Within r²SCAN, In3IrLa4 in No. 123 is found to have a conventional cell volume (Z = 1) of 230.3 Å³.

Within MACE-MPA-0 (machine-learned potential), MgBeO2 in No. 122 is found to have a conventional cell volume of 149.5 Å³ and a number of atoms in the cell of 16.

Within PET-OMat-S (machine-learned potential), Al4NiPt2Ru in No. 65 is found to have a conventional cell volume of 219.1 Å³ and a number of formula units Z of 2.

Ni2RuFe5Co8 in No. 42 was studied in GGA-PBEsol, where its conventional cell volume (Z = 4) equals 692.0 Å³ and its volume per atom equals 10.81 Å³.

Rb2MgVF6 in Fm-3m was studied in r2SCAN+U, where its conventional cell volume equals 558.8 Å³, its number of formula units Z equals 4 and its volume per atom equals 13.97 Å³.

LaYFe2Si4 in Pm was studied in r²SCAN, where its conventional cell volume equals 139.3 Å³, its number of formula units Z equals 1 and its volume per atom equals 17.41 Å³.

Within GGA-PBEsol, WHgO4 in No. 63 is found to have a conventional cell volume of 323.6 Å³, a number of formula units Z of 4 and a volume per atom of 13.48 Å³.

GaEu in No. 12 was studied in GGA-PBE, where its conventional cell volume equals 416.3 Å³ and its number of atoms in the cell equals 16.